| formula | symmetry | method | remark | result |
|---|---|---|---|---|
| MnFeF₅·2H₂O | Imma | r2SCAN+U | - | average manganese spin moment with its induced spin polarisation included 5 μB; average iron spin moment with its induced spin polarisation included 5 μB |
| Cs3Mo2Cl9 | P63/mmc | r2SCAN+U+rVV10 | - | average molybdenum spin moment with its induced spin polarisation included 3 μB |
| CoFeRhSe₄ | P4₁22 | r²SCAN | - | average iron spin moment with its induced spin polarisation included 3.65 μB |
| Li₂CuScO₄ | I4̄m2 | r²SCAN | - | average copper spin moment with its induced spin polarisation included 1.05 μB |
| SrFeZnP | P4/nmm | r²SCAN | - | average iron spin moment with its induced spin polarisation included 2.28 μB |
| KCoRhSe₃ | P2₁/m | r²SCAN | With all its spins parallel, the crystal lies 68 meV per spin above this order in r2SCAN, which is far more than in the model. So its spins don't follow the model, and none of these values can be relied on | average cobalt spin moment with its induced spin polarisation included 2.7 μB |
| Ca₂AlTiO₅ | Cc | r2SCAN+U | - | average titanium spin moment with its induced spin polarisation included 1 μB |
| MgFeV(P₂O₇)₂ | P1 | r2SCAN+U | - | average iron spin moment with its induced spin polarisation included 5 μB; average vanadium spin moment with its induced spin polarisation included 2 μB |
| Ba₂SrY₂Cu₂PtO₁₀ | C2/m | r2SCAN+U | - | average copper spin moment with its induced spin polarisation included 1 μB |
| BiFeO3 | R-3c | r²SCAN | - | average iron spin moment with its induced spin polarisation included 4.72 μB |
| MgMnV4O12 | C2 | r2SCAN+U | - | average manganese spin moment with its induced spin polarisation included 5 μB |
| PdGeF₆ | P3̄1c | r²SCAN | - | average palladium spin moment with its induced spin polarisation included 2 μB |